Calculated properties

formula & symmetry & case & theory & remark & dissociative adsorption barrier of gas-phase NH$_{3}$ (r2SCAN) [eV] \\
\hline
Sc$_{3}$Tl & Pm-3m, #221 & (1 0 0) surface plane & r2SCAN meta-GGA & on the Sc side of (100), with the saddle 0.15 eV below the gas & 0.00 \\
Zr$_{6}$Cu$_{7}$Zn$_{16}$ & Fm-3m, #225 & (1 0 0) surface plane & r2SCAN meta-GGA & on (100), with the saddle 0.18 eV below the gas & 0.00 \\